Simulation summary

SrCaW2O8 [P2] was studied in PET-OMat-S+D3(BJ) (machine-learned potential), where its cell volume V equals 165.7 Å³ and its number of atoms in the cell equals 12.